Simulation summary

Crystal	Symmetry	System	Method	Remark	Result
C₃H₂N₂O₃	P2₁/c, No. 14	-	r²SCAN+rVV10	-	E(VB) − E(VB−1) 0.00 eV
Mg₅Tl₃	Cmmm, No. 65	-	r²SCAN	-	ΔH_f -0.04 eV atom⁻¹
Ga₃IrRh₂	P4/mmm, No. 123	-	r²SCAN	-	unscreened Drude plasma energy 4.80 eV; minimum unscreened plasma energy over polarizations 4.64 eV; lowest plasmon energy 19.62 eV; solar absorptance of an opaque sample 47 %; fraction of daylight transmitted by a 10-nm-thick film 27 %; width of the hyperbolic region 0.00 eV
PtCoO₂ (0001) deposited on Ba₃V₂O₈ (0001)	-	-	r²SCAN+rVV10	this method failed a lab check: work of separation	ideal work of separation (W_sep) 1.33 J m-2
VPt3S3Se5	Cm	-	r²SCAN+D3(BJ)	-	ΔH_f -0.54 eV atom⁻¹
Rb2BaCaBr6	P21/c	-	r²SCAN+rVV10	-	Rb-site V_zz -1.97 ×10²¹ V/m²; η of the EFG at Rb 0.52; Rb NQCC (absolute value) 6.34 MHz; highest pure quadrupole resonance frequency of rubidium 3.31 MHz; Ba-site V_zz 1.39 ×10²¹ V/m²; η of the EFG at Ba 0.61
GeHoIr	Pnma, No. 62	-	r²SCAN	metallic, and in good metals electrons carry most of the heat	Pugh ratio (K/G) 2.08; longitudinal wave velocity 4.36 km/s; transverse elastic wave velocity v_t 2.36 km/s; average speed of sound 2.63 km/s; Debye temperature T_D 297 K; minimum lattice thermal conductivity 0.73 W/mK
In₂NiPt₂ZnZr₃	Amm2, No. 38	-	r²SCAN	-	elastic stiffness C44 72.2 GPa; elastic stiffness C55 85.4 GPa; elastic stiffness C66 77.6 GPa
CuF₆Sb	Fm3̄m, No. 225	free holes	HSE06 + SOC	-	S (900 K, doping 1e+18 cm⁻³) -168 uV/K; S (900 K, doping 1e+19 cm⁻³) -150 uV/K; S (900 K, doping 1e+20 cm⁻³) 139 uV/K; S (900 K, doping 1e+21 cm⁻³) 259 uV/K
Ga₃Ni₂RuSc₃	P6̄2m, No. 189	-	r²SCAN	-	Re(ε) at 633 nm 5.1; imaginary part of the relative permittivity at 633 nm 15
Cs₂CmF₆	P3̄m1, No. 164	-	r²SCAN	-	μ_Cm 5.50 μ_B
ClO₄PrS	P2₁/c, No. 14	-	r²SCAN	-	B_0 62 GPa
MoSi₂N₄/BiTeCl bilayer	-	-	r²SCAN+rVV10	-	interlayer binding energy 13.6 meV/Å^2; interlayer distance 3.23 Å; interfacial dipole -0.0303 eV
Ba₆NPdSb₂	P2₁/c, No. 14	-	r²SCAN+rVV10	-	ΔH_f -0.92 eV atom⁻¹
BaF₆Ge	R3̄m, No. 166	vacancy on the fluorine sublattice (V(F))	DD-RSH-CAM	-	(+1/0) donor level above the valence band 8.74 eV; (+1/0) donor level below the conduction band 4.15 eV; (0/-1) acceptor level above the valence band 8.96 eV; (0/-1) acceptor level below the conduction band 3.93 eV
BaLiN₂	Amm2, No. 38	-	r²SCAN	-	net magnetic moment μ 0.00 μB per atom